Simulation summary

[r²SCAN] Hg2VO3(AsO4) (space group #8): average Hg Bader charge = 1.24 e, average V Bader charge = 2.28 e, average As Bader charge = 2.85 e, average O Bader charge = -1.09 e
[r2SCAN+U] KFe(SO5)(SO4) (space group #11): average K Bader charge = 0.91 e, average Fe Bader charge = 2.01 e, average S Bader charge = 4.07 e, average O Bader charge = -1.23 e
[r2SCAN+rVV10] TaSbF10 (space group #2): average Ta Bader charge = 3.26 e, average Sb Bader charge = 3.41 e, average F Bader charge = -0.67 e
[r²SCAN] NaSr3TaS6 (space group #167): average Na Bader charge = 0.86 e, average Sr Bader charge = 1.56 e, average Ta Bader charge = 2.26 e, average S Bader charge = -1.30 e
[r²SCAN] Ba6InSi2 (space group #71): average Ba Bader charge = 0.96 e, average In Bader charge = -2.02 e, average Si Bader charge = -1.63 e
[r²SCAN] Mg2Rh4Pt2B (space group #139): average Mg Bader charge = 1.64 e, average Rh Bader charge = -0.44 e, average Pt Bader charge = -0.90 e, average B Bader charge = 0.31 e
[r²SCAN] Mn5Co6Sb (space group #71): average Mn Bader charge = 0.51 e, average Co Bader charge = -0.43 e, average Sb Bader charge = 0.02 e
[r²SCAN] WC-type ZrTe: average Zr Bader charge = 1.26 e, average Te Bader charge = -1.26 e
[r²SCAN] Sc8P3Te3S (space group #166): average Sc Bader charge = 1.53 e, average P Bader charge = -2.13 e, average Te Bader charge = -1.42 e, average S Bader charge = -1.62 e
[r²SCAN] AgAu6 (space group #148): average Ag Bader charge = 0.27 e, average Au Bader charge = -0.04 e
[r²SCAN] BaCuP (space group #198): average Ba Bader charge = 1.25 e, average Cu Bader charge = 0.01 e, average P Bader charge = -1.27 e
[r²SCAN] Mg4Ag2Ga5 (space group #10): average Mg Bader charge = 1.55 e, average Ag Bader charge = -1.14 e, average Ga Bader charge = -0.79 e